Crystal & Symmetry & Theory & Remark & Result \\
\hline
Y2Co2Ga & No. 127 & HISS & doubtful: it relaxed to a cell whose proportions differ from the given one's by over 8% & volume of the conventional unit cell (10 atoms) 206.3 Å³ \\
face-centered cubic ruthenium metal & - & EAM (force field) & - & volume of the conventional unit cell (4 atoms) 57.25 Å³ \\
ScZr5ZnSb & No. 5 & r²SCAN+rVV10 & - & volume of the conventional unit cell (32 atoms) 710.1 Å³ \\
Fe2Pt8CoNi5 & I-42m & EAM (force field) & - & volume of the conventional unit cell 408.1 Å³; number of atoms in the cell 32 \\
Mg2PtRhCu4 & No. 139 & r²SCAN+SOC & - & volume of the conventional unit cell (Z = 2) 214.0 Å³ \\
Ba2OTe & No. 129 & r²SCAN+rVV10 & - & volume of the conventional unit cell 254.5 Å³; number of formula units Z 2; volume per atom 31.81 Å³ \\
Na3AuS2 & R-3c & PBEsol & - & volume of the conventional unit cell (hexagonal axes) 830.0 Å³; number of formula units Z 6 \\
theta-aluminium oxide & - & PBE & - & volume of the conventional unit cell (20 atoms) 193.1 Å³; volume per atom 9.656 Å³ \\